Calculations on Hf₂PtCu₃ in No. 99 with DFT (r2SCAN) yield a shear modulus of 59.9 GPa, a Young's modulus of 160 GPa, a Poisson ratio of 0.34, a density of 13.2 g/cm³, a hydrostatic bulk modulus of 161 GPa and a universal anisotropy index of 1.7. With HSE06 with spin–orbit coupling, we obtain for electrons in monoclinic SiP2O7 in P21/c a Seebeck coefficient at 600 K (doping 1e+18 per cm³) of -498 μV/K, a Seebeck coefficient at 600 K (doping 1e+19 per cm³) of -302 μV/K and a Seebeck coefficient at 600 K (doping 1e+20 per cm³) of -124 μV/K. With r²SCAN+rVV10, we obtain for SrAcAgS₃ in No. 63 a mean Bader basin volume (Ag) of 20.1 Å³, a mean Bader basin volume (Sr) of 19.8 Å³, a mean Bader basin volume (Ac) of 23.8 Å³ and a mean Bader basin volume (S) of 30.5 Å³. Calculations on F substituting for O in Fr2WOCl5 in I4mm (1 in 4) with DFT-PBEsol (remark: doubtful: the cell isn't fully relaxed) yield a substitution energy of 0.32 eV. With hybrid DFT (HSE06), we obtain for Am₅As₂O₁₀Cl in No. 12 a calculated band gap of 2.61 eV. Calculations on Sc4InN3 in P63/mmc with DFT (r2SCAN) yield an elastic constant (C11) of 306 GPa, an elastic constant (C12) of 82.9 GPa, an elastic constant (C13) of 58.2 GPa, an elastic constant (C33) of 280 GPa and an elastic constant (C44) of 92.0 GPa. Calculations on a random alloy of Cu2Cd0.75Mn0.25SiS4 in Pmn21 with DFT (r2SCAN) yield a volume of 18.9 Å³ per atom. With a dielectric-dependent hybrid with spin–orbit coupling, we obtain for KTaO3/SrZr0.5Ge0.5O3 on KTaO3(001) a hole barrier from the first layer into the second of 0.079 eV, a calculated first layer's gap of 3.775 eV and a calculated second layer's gap of 6.611 eV. With DFT (r2SCAN), we obtain for EuPdP in No. 194 a unscreened plasma energy of free electrons of 3.73 eV, a least unscreened plasma energy over polarisations of 1.39 eV, a lowest plasmon of 13.97 eV, a sunlight absorbed by an opaque piece of 49 %, a daylight through a 10 nm film of 42 % and a width of hyperbolic range of 0.13 eV. With DFT (r2SCAN), we obtain for Au₆GaGe in No. 2 an absorption of a small sphere in water (400 to 700 nm) of 15 μm²/μm³ and an absorption of a small sphere in water (700 to 1350 nm) of 2.5 μm²/μm³. With r²SCAN+rVV10 with HSE06 band edges, we obtain for S_{I} in Ac₃Si₂S₈I in No. 15 a zero phonon line (electron capture at charge 0) of 2.91 eV and a mean phonon energy (electron capture at charge 0) of 21 meV. With HLE16, we obtain for SnSi₅C₆ in No. 21 a mean electron effective mass of 0.35 electron masses.